Simulation summary

When SnSi2 (I4/mmm) is calculated with DFT (PBE), the unit cell volume is 118.4 Å³ and the number of formula units Z is 2. When Sc4P3Se (I4/mmm) is calculated with DFT (PBEsol), the volume of the unit cell is 295.0 Å³ and the number of formula units Z is 2. When AgTaO3 (silver tantalate) (R-3c) is calculated with PW91, the volume of the unit cell (hexagonal axes, 30 atoms) is 371.2 Å³ and the volume per atom is 12.37 Å³. When Na5Sr5Sm6SbS15 (I-4m2) is calculated with r2SCAN+rVV10, the unit cell volume (64 atoms) is 1596 Å³. When Sc3PbB (Pm-3m) is calculated with PET-OMat-S (machine-learned potential), the cell volume (Z = 1) is 102.7 Å³. We ran PBE0 on LuZn2Hf2F15 (P2/c) and found that its unit cell volume is 703.6 Å³, its number of atoms in the cell is 40 and its volume per atom is 17.59 Å³. We ran r2SCAN+U on CaMoO3 (P21/c) and found that its unit cell volume (Z = 4) is 239.8 Å³ and its volume per atom is 11.99 Å³. When RbBiS2 (R-3m) is calculated with SCAN, the volume of the conventional unit cell (hexagonal axes, Z = 3) is 344.6 Å³ and the volume per atom is 28.72 Å³.